| crystal | symmetry | theory | titanium 3d density of states at the Fermi energy per eV per titanium atom | nickel 3d density of states at the Fermi energy per eV per nickel atom | iridium 5d density of states at the Fermi energy per eV per iridium atom | gallium 4s density of states at the Fermi energy per eV per gallium atom | gallium 4p density of states at the Fermi energy per eV per gallium atom | aluminum 3p density of states at the Fermi energy per eV per aluminum atom |
|---|---|---|---|---|---|---|---|---|
| AlGaIr₂Ni₂Ti₂ | P4̄m2 | r2SCAN | 0.45 | 0.46 | 0.18 | 0.007 | 0.12 | 0.16 |